Simulation summary

Formula  Symmetry  Case  Theory  Spread of the adsorption energy of N over BEEF-vdW's ensemble [eV]
orthorhombic Sc2CoNi2Si  Cmcm, orthorhombic  (112) surface plane  the study of adsorption in BEEF-vdW (on RPBE's structures)  0.31